Simulation summary

According to r²SCAN, Zr2TiPt (space group P4/mmm) has a states at the Fermi level of 0.78 per eV per atom.
According to r²SCAN, YTi2Ru3 (space group P4/mmm) has a states at the Fermi level of 0.32 per eV per atom.
According to r²SCAN, Sr3Pt3Ga8 (space group Immm) has a states at the Fermi level of 0.23 per eV per atom.
At the r²SCAN level, CaRh5As2 (space group Immm) shows a states at the Fermi level of 0.57 per eV per atom.
According to r²SCAN, CaZrCu2 (space group P4/mmm) has a states at the Fermi level of 0.68 per eV per atom.
At the r²SCAN level, Nd5Ni6In11 (space group Cmmm) shows a states at the Fermi level of 0.36 per eV per atom.
At the r²SCAN level, Zr2RhCu (space group P2_1/m) shows a states at the Fermi level of 0.55 per eV per atom.
According to r²SCAN, BaRhIn3Sn (space group Pmma) has a states at the Fermi level of 0.31 per eV per atom.
At the r²SCAN level, Ca2Ir5Si4 (space group Fmmm) shows a states at the Fermi level of 0.40 per eV per atom.
At the r²SCAN level, Zr3TaZn8 (space group R3m) shows a states at the Fermi level of 0.39 per eV per atom.
According to r²SCAN, Ag2HfSn (space group P4/mmm) has a states at the Fermi level of 0.37 per eV per atom.
According to r²SCAN, MgAu3Al (space group Pmmm) has a states at the Fermi level of 0.27 per eV per atom.